Calculated properties

With r²SCAN, we obtain for monoclinic Ba2GaSe3 (C2) a mass density of 4.55 g/cm3 and an energy of cohesion of 4.19 eV per atom.